| crystal | space group | theory | remark | result |
|---|---|---|---|---|
| tetragonal Au2ZnSiTe4 | I-42m | PET-OMat-S (machine-learned potential) | - | unit cell volume 485.4 Å³; number of formula units Z 2 |
| MgZn2CdSSeTe2 | P1 | MACE-MPA-0+D3(BJ) (machine-learned potential) | - | volume of the conventional unit cell 430.6 Å³; number of formula units Z 2 |
| cubic MnSe | Fm-3m | DFT (PBEsol) | not the ground state | cell volume V 143.5 Å³; number of formula units Z 4 |
| orthorhombic Li2ZnBr2Cl2 | Cmm2 | DFT-LDA | - | unit-cell volume 318.3 Å³; number of atoms in the cell 14 |
| LaRh2Si2 | I4/mmm | DFT-LDA | - | volume of the conventional unit cell 168.2 Å³; number of formula units Z 2 |
| orthorhombic BaRhPd4As3 | Cmcm | DFT (PBE) | - | volume of the unit cell (36 atoms) 686.9 Å³ |
| Li2CoTi4O4(PO4)4 | P1 | r2SCAN+U | - | unit cell volume 687.6 Å³; number of atoms in the cell 62 |
| Sr4B2O6BrCl | P3m1 | MACE-MPA-0+D3(BJ) (machine-learned potential) | - | volume of the conventional unit cell 245.6 Å³; number of formula units Z 1 |